When In<sub>4</sub>AsSb<sub>3</sub> (P-43m, no. 215) is calculated with PET-OMat-S (machine-learned potential), the volume of the conventional unit cell is 278.0 Å³ and the number of formula units Z is 1.
We ran r2SCAN meta-GGA on Li2MgTiSe4 (I-4) and found that its conventional cell volume (Z = 2) is 399.1 Å³ and its volume per atom is 24.95 Å³.
We ran DFT (PBEsol) on GeSSe (Cc, no. 9) and found that its unit cell volume is 304.3 Å³ and its number of atoms in the cell is 12.
We ran MACE-MPA-0 (machine-learned potential) on SnZrHfSiO<sub>8</sub> (Pmmm, no. 47) and found that its conventional cell volume is 140.9 Å³, its number of formula units Z is 1 and its volume per atom is 11.74 Å³.
We ran MACE-MPA-0 (machine-learned potential) on fluorite zirconium(IV) oxide and found that its cell volume (12 atoms) is 137.2 Å³.
We ran DFT (PBE) on ThCr2Si2-type Ru<sub>2</sub>BaAs<sub>2</sub> and found that its unit-cell volume is 216.9 Å³, its number of formula units Z is 2 and its volume per atom is 21.69 Å³.
When In<sub>2</sub>MgBa<sub>2</sub> (C2/m, no. 12) is calculated with r2SCAN meta-GGA, the conventional cell volume is 731.8 Å³ and the number of atoms in the cell is 20.
We ran r2SCAN meta-GGA on Mg3Pd3Zn2 (Immm) and found that its volume of the conventional unit cell (Z = 2) is 245.6 Å³.
When SiSe (silicon monoselenide) (Imma, no. 74) is calculated with r2SCAN+D3(BJ), the unit cell volume (Z = 4) is 209.3 Å³.
We ran rVV10 on Tl<sub>2</sub>MgTe<sub>4</sub> (R-3m, no. 166) and found that its volume of the unit cell (hexagonal axes) is 769.2 Å³ and its number of formula units Z is 3.
We ran PBE+D3(BJ) on MoTaS<sub>2</sub>Se<sub>2</sub> (P3m1, no. 156) and found that its unit cell volume (12 atoms) is 230.8 Å³.
We ran DFT (PBE) on LaYO3 (P3m1) and found that its cell volume V (5 atoms) is 76.72 Å³.
We ran r2SCAN+rVV10 on ZnCdTe<sub>2</sub> (Pmm2, no. 25) and found that its volume of the conventional unit cell is 374.9 Å³, its number of formula units Z is 3 and its volume per atom is 31.24 Å³.
When GeH<sub>3</sub>Cl (monochlorogermane) (Cmc2<sub>1</sub>, no. 36) is calculated with HSE06+D3, the unit-cell volume is 339.5 Å³ and the number of atoms in the cell is 20.
We ran PET-OMat-S (machine-learned potential) on Pt<sub>2</sub>Ge<sub>3</sub>Si (Aem2, no. 39) and found that its volume of the conventional unit cell is 420.3 Å³, its number of formula units Z is 4 and its volume per atom is 17.51 Å³.
We ran DFT-LDA on RuTiCa<sub>2</sub>O<sub>6</sub> (P4/mmm, no. 123) and found that its cell volume V is 110.2 Å³ and its number of formula units Z is 1.
When Mg3Ag7Hg2 (C2/m) is calculated with r2SCAN meta-GGA, the conventional cell volume is 436.8 Å³ and the number of formula units Z is 2.
When Rh<sub>2</sub>TiHfAs<sub>2</sub> (P-4m2, no. 115) is calculated with DFT (PBEsol), the unit cell volume (6 atoms) is 103.8 Å³ and the volume per atom is 17.30 Å³.
When BiPbSc<sub>3</sub>Te (P6<sub>3</sub>mc, no. 186) is calculated with r2SCAN+rVV10, the unit-cell volume (Z = 2) is 319.2 Å³.
We ran DFT (PBEsol) on ordered Mg<sub>0.5</sub>Cd<sub>0.5</sub>Te (C2/m, no. 12) and found that its unit cell volume is 423.6 Å³ and its number of atoms in the cell is 16.
We ran vdW-DF2 on Zr<sub>6</sub>CO<sub>2</sub> (P-31m, no. 162) and found that its unit-cell volume (Z = 1) is 156.2 Å³.
We ran DFT (PBEsol) on Zn<sub>4</sub>SSe<sub>3</sub> (R3m, no. 160) and found that its cell volume V (hexagonal axes) is 517.0 Å³, its number of formula units Z is 3 and its volume per atom is 21.54 Å³.
When diamond cubic Si (Fd-3m) is calculated with optB88-vdW, the unit-cell volume is 163.6 Å³ and the number of atoms in the cell is 8.
We ran r2SCAN+rVV10 on MnZrS4 (P2/m) and found that its cell volume is 122.6 Å³ and its number of formula units Z is 1.
We ran revPBE on Mg5ZnO6 (C2/m) and found that its unit cell volume (Z = 2) is 241.5 Å³.
When TiHfSr<sub>2</sub>O<sub>6</sub> (I4/m, no. 87) is calculated with SevenNet-0 (machine-learned potential), the unit cell volume (20 atoms) is 261.5 Å³.
When PtSi2 (Fm-3m) is calculated with r2SCAN-L, the cell volume (Z = 4) is 194.8 Å³.
We ran r2SCAN meta-GGA on Ni<sub>3</sub>Pt<sub>2</sub>CoFe<sub>2</sub> (Pmmm, no. 47) and found that its cell volume V is 98.31 Å³, its number of formula units Z is 1 and its volume per atom is 12.29 Å³.
We ran DFT (PBEsol) on Ca4Rh2Au2CN (I4/mmm) and found that its volume of the conventional unit cell is 375.3 Å³ and its number of atoms in the cell is 20.
We ran DFT (PBEsol) on PtIn2 (Fm-3m) and found that its volume of the conventional unit cell (12 atoms) is 257.2 Å³.
We ran r2SCAN meta-GGA on BaCs<sub>2</sub>P<sub>4</sub>O<sub>12</sub> (I-4, no. 82) and found that its unit cell volume (38 atoms) is 685.9 Å³ and its volume per atom is 18.05 Å³.
We ran DFT-LDA on NbFeP (F-43m) and found that its volume of the conventional unit cell is 162.7 Å³ and its number of atoms in the cell is 12.